At the LAK level, CoCu2 (P-3m1) shows a unit cell volume (3 atoms) of 35.94 Å³ and a volume per atom of 11.98 Å³.

According to DFT (r2SCAN), monoclinic Hf2(PO4)2(SeO4) (Cc) has a cell volume (68 atoms) of 1059 Å³ and a volume per atom of 15.57 Å³.

According to MACE-MPA-0 (machine-learned potential), monoclinic Hf2TiCrN4 (hafnium titanium chromium nitride) (P2/m) has a unit cell volume of 83.34 Å³ and a number of atoms in the cell of 8.

According to DFT (r2SCAN), tetragonal Na4SnS4 (sodium tin sulfide) (P-42_1c) has a cell volume (Z = 2) of 426.6 Å³.

At the PET-OMat-S (machine-learned potential) level, trigonal SrMgCo2Si2 (strontium magnesium cobalt silicide) (P-3m1) shows a unit cell volume (6 atoms) of 104.6 Å³ and a volume per atom of 17.43 Å³.

According to r²SCAN+rVV10, Sn4S2Se5Te (P3m1) has a unit cell volume of 314.6 Å³ and a number of formula units Z of 1.

According to DFT (PBE), orthorhombic ZrTaSi2 (zirconium tantalum silicide) (Pmm2) has a cell volume of 67.92 Å³ and a number of atoms in the cell of 4.

According to HSE12s, BaZnPbGa2 (Imm2) has a unit cell volume (10 atoms) of 254.4 Å³ and a volume per atom of 25.44 Å³.

According to MACE-MPA-0+D3(BJ) (machine-learned potential), orthorhombic ordered Mg0.5Zn0.5O (Pmc2_1) has a cell volume V of 95.67 Å³ and a number of atoms in the cell of 8.

At the PBEsol+D3(BJ) level, rock-salt RbCl (Fm-3m) shows a unit cell volume of 264.5 Å³ and a number of formula units Z of 4.

At the BLYP level, LaTaO4 (P2/c) shows a conventional cell volume (Z = 2) of 175.0 Å³.

According to PET-OMAD-S (machine-learned potential), willemite-II Si3N4 (I-43d) has a volume of the unit cell of 269.4 Å³ and a number of formula units Z of 4.

According to DFT (LDA), trigonal NbSi4C5 (P3m1) has a conventional cell volume (Z = 1) of 108.8 Å³.

At the rev-vdW-DF2 level, monoclinic Re2MoS5Te (Cm) shows a cell volume of 345.4 Å³ and a number of formula units Z of 2.

At the DFT (r2SCAN) level, rhombohedral BaGa2PbO6 (barium gallium lead oxide) (R-3) shows a volume of the conventional unit cell (hexagonal axes, 30 atoms) of 467.8 Å³ and a volume per atom of 15.59 Å³.

At the DFT (LDA) level, hexagonal WS2 (tungsten sulfide) (P6_3/mmc) shows a volume of the conventional unit cell (Z = 2) of 102.7 Å³.

According to MS-PBEl, orthorhombic Sr-Au compound Sr2Au (Pnnm) has a cell volume V (6 atoms) of 257.9 Å³ and a volume per atom of 42.98 Å³.

At the PET-MAD-S 1.6 (machine-learned potential) level, Mo6C5 (C2/m) shows a cell volume (Z = 2) of 251.1 Å³.

According to DFT (r2SCAN), monoclinic NiPdIr4Si4 (nickel palladium iridium silicide) (C2/m) has a unit cell volume (20 atoms) of 278.0 Å³ and a volume per atom of 13.90 Å³.

According to r²SCAN+rVV10, trigonal KNaThF6 (potassium sodium thorium fluoride) (P-3) has a conventional cell volume (Z = 2) of 263.3 Å³.

According to DFT (PBE), TiIrO4 (Cmmm) has a cell volume (Z = 2) of 130.9 Å³.

According to DFT (PBE), tetragonal SrC2 has a volume of the unit cell (Z = 2) of 116.0 Å³.

At the r²SCAN+rVV10 level, β-Ni3Sb shows a unit cell volume of 199.5 Å³ and a number of atoms in the cell of 16.

According to DFT (r2SCAN), monoclinic Ba-Zn-Ga compound Ba3Zn2Ga3 (C2/m) has a cell volume of 478.9 Å³, a number of atoms in the cell of 16 and a volume per atom of 29.93 Å³.